Task: estimate the r2SCAN with spin–orbit coupling result for Ni14GaSb (P4/mmm).
Answer: κ (magnetic hardness) 0.80, theoretical (BH)_max 50 kJ/m³ and spin part of the magnetisation 0.50 T

Task: estimate the r2SCAN with spin–orbit coupling result for Co3Pt (Pmm2).
Answer: κ (magnetic hardness) 1.08, theoretical (BH)_max 427 kJ/m³ and spin part of the magnetisation 1.46 T
Experimentally, Co3Pt (hexagonal, P63/mmc) has a saturation magnetisation of 1.382 T.

Task: estimate the r2SCAN with spin–orbit coupling result for Pt9MnSb2 (P4/mmm, No. 123).
Answer: κ (magnetic hardness) 2.58, theoretical (BH)_max 20 kJ/m³ and spin part of the magnetisation 0.32 T